## Cu₄AlSi (P2₁/m)
r2SCAN results
magnetic moment per formula unit: 0.00 μB

## AgFeO(SeO3) (P-1)
r²SCAN+U+rVV10 results
magnetic moment per formula unit: 0.00 μB

## C₂SbH₆Cl (P2₁/m)
r²SCAN+rVV10 results
magnetic moment per formula unit: 0.00 μB

## CaZrP₂ (R3̄m)
HSE06 results
magnetic moment per formula unit: 0.00 μB

## HfV₂Ga₄ (I4/mmm)
r2SCAN results
magnetic moment per formula unit: 0.00 μB

## Ni₃Ge₂ (Pmma)
PBEsol results
magnetic moment per formula unit: 0.00 μB

## AgCu6VMo5O24 (P1)
r2SCAN results
magnetic moment per formula unit: 0.00 μB

## Ba2HfNbO5N (P4mm)
HSE06 results
magnetic moment per formula unit: 0.00 μB

## Nb7TcB8O32 (I-42m)
r²SCANh results
magnetic moment per formula unit: 0.00 μB

## CdZnTe2 (P-4m2)
r2SCAN results
magnetic moment per formula unit: 0.00 μB

## Sc₂Ni₃Al₉ (C2/c)
r2SCAN results
magnetic moment per formula unit: 0.67 μB

## Mg₇CoV₈O₁₆ (P1̄)
HSE06 results
magnetic moment per formula unit: 0.00 μB